Compound & Space group & Functional & Energy above the convex hull [meV atom⁻¹] & Cohesive energy [eV atom⁻¹] & Density [g cm⁻³] & E_form (SOC) [eV atom⁻¹] \\
\hline
CrSbS & P213 & DFT (r2SCAN) & 143 & 3.47 & 5.67 & -0.476 \\